DFT results

1. GaCrGeO6 in P42nm: r2SCAN+U (remark: without LO-TO splitting) top optical phonon 791 cm-1
2. Al1 Ba2 Sb1 Se5 in Cmc2_1: DFT-r2SCAN powder d 9.56 pm/V, largest d with pump and harmonic polarised alike 12.4 pm/V, Miller ratio 0.043 pm/V
3. CoPdZn2 in Fm-3m: DFT-PBEsol (remark: the magnetic order is undecided) largest atomic moment 0.13 μB, magnetisation 0.02 T, size of the spin polarisation at Fermi level 27 %, lead of parallel spins over the best other order 0.0 meV per magnetic atom
4. antimony triiodide/hafnium disulfide vdW heterojunction: r2SCAN+rVV10 with HSE06 band edges (remark: this method failed a lab check: barrier for holes) hole barrier from the lower sheet into the upper -0.413 eV
5. ordered Zr0.25Ti0.75Sb0.5P0.5 in P3m1: DFT-r2SCAN superconducting temperature at other mu star (0.10) 0.00 K, superconducting temperature at other mu star (0.16) 0.00 K
6. Cu2MnGeSe4 in Pmn21, at 300 K: DFT-r2SCAN lattice thermal conductivity (a) 3.9 W/(m K), lattice thermal conductivity (b) 3.2 W/(m K), lattice thermal conductivity (c) 4.0 W/(m K)
7. La1 Li1 Se2 in R-3m: DFT-PBEsol lowest optical phonon at the zone centre (negative if imaginary) 122.2 cm⁻¹
8. A-lanthanum oxide, oxygen–lanthanum divacancy: PBE0 (remark: v_La–v_O(-5) may not be converged) binding energy (positive if they attract) (v_La(-3) + v_O(-2) → v_La–v_O(-5)) -0.61 eV
9. Au7 Pd4 in P-1: DFT-r2SCAN states at Fermi level with spin-orbit coupling 0.30 per eV per atom
10. As5 Sc6 Se1 in C2/m: r2SCAN with the coupling to phonons Sommerfeld coefficient γ in r2SCAN 5.99 mJ/(mol K²)
11. Al1 Ga1 Mg1 Se3 Te1 in P1, conduction electrons: HSE06+SOC Seebeck coefficient at 300 K (doping 1e+18 per cm³) -315 μV/K, Seebeck coefficient at 300 K (doping 1e+19 per cm³) -145 μV/K, Seebeck coefficient at 300 K (doping 1e+20 per cm³) -76 μV/K, Seebeck coefficient at 300 K (doping 1e+21 per cm³) -29 μV/K
12. Al1 Cs1 S2 in Ama2: DFT-HSE06 calculated band gap 4.20 eV